Calculations on defect chalcopyrite Ga2CdSe4 with HSE06 hybrid DFT yield a computed band-gap energy of 2.4 eV. Experimentally, it has a band gap of 2.43 eV (defect chalcopyrite, 298 K). With HSE06 hybrid DFT, we obtain for CoRuO4 [Pnc2] a computed band-gap energy of 0.5 eV.